Simulation summary

1. AlMgLiP₂ (I-4): r2SCAN meta-GGA r2SCAN high-frequency relative permittivity 6.81
2. Si(110)/TiSi(010) heterointerface with Sn atoms occupying Si sites, 1.59×10¹⁴ atoms/cm²: HSE06 hybrid DFT (remark: an idealized interface; the same calculation in r2SCAN failed its lab check) electron injection barrier at the contact 0.50 eV, Schottky barrier height for holes 0.65 eV
3. SrS(100) [Fm-3m] on PbS(100) [Fm-3m]: r²SCAN+rVV10 work per unit area to separate the interface into two free surfaces 0.93 J/m^2, closest atomic contact across the interface 2.98 Å
4. MoCa₃O₅ (P-1): r2SCAN meta-GGA mass per unit volume 4.02 g cm⁻³, ΔE vs. competing phases 110 meV/atom, atomization energy per atom 5.69 eV per atom